Calculated properties

Within PET-OMat-S (machine-learned potential), Mn4Sb3As (space group P-6m2) is found to have a unit cell volume of 152.9 Å³ and a number of formula units Z of 1.
Within r2SCAN+rVV10, Cs2PbCl2F2 (space group I4/mmm) is found to have a unit cell volume of 404.9 Å³ and a number of formula units Z of 2.
VFeRhPt (space group Pmmm) was studied in LAK (remark: doubtful), where its unit cell volume (Z = 1) equals 57.53 Å³.
NaHgP (space group P63/mmc) was studied in r2SCAN meta-GGA, where its unit cell volume equals 138.0 Å³ and its number of atoms in the cell equals 6.
Within DFT-LDA, CsAu (space group Pm-3m) is found to have a unit cell volume of 66.73 Å³, a number of atoms in the cell of 2 and a volume per atom of 33.37 Å³.
BaSn2Sb2 (space group R-3m) was studied in r2SCAN+rVV10, where its unit cell volume (hexagonal axes) equals 509.3 Å³, its number of atoms in the cell equals 15 and its volume per atom equals 33.95 Å³.
Sc4GaTe3 (space group P2/c) was studied in r2SCAN meta-GGA, where its unit cell volume (Z = 2) equals 394.9 Å³.
Within r2SCAN meta-GGA, Tl2Ba2Pb3F12 (space group C2/m) is found to have a unit cell volume (38 atoms) of 768.0 Å³.